Simulation summary

compound, symmetry, theory, result
Pb₂MgMoO₆, I4/m, GGA-PBEsol, cell volume 248.9 Å³; number of formula units Z 2
NaNiOF₂, P-1, PBE+U, volume of the unit cell (30 atoms) 474.0 Å³
ZnMn₂Se₄, Fd-3m, MACE-MPA-0 (machine-learned potential), volume of the conventional unit cell 1220 Å³; number of atoms in the cell 56
NbRhPtPd, I-4m2, r²SCAN+SOC, cell volume V 121.1 Å³; number of atoms in the cell 8